DFT results

* C49 titanium disilicide (space group Cmcm, No. 63): LDA cell volume 163.0 Å³, number of formula units Z 4
* BaMgO₆SrW (space group F-43m, No. 216): HSE06 cell volume 513.6 Å³, number of formula units Z 4, volume per atom 12.84 Å³
* CdCo₆Si₃Zn₂ (space group Cmmm, No. 65): r²SCAN+rVV10 volume of the unit cell (24 atoms) 270.5 Å³
* O₄Pb₂Zr (space group I4/mmm, No. 139): vdW-DF conventional cell volume 232.8 Å³, number of atoms in the cell 14, volume per atom 16.63 Å³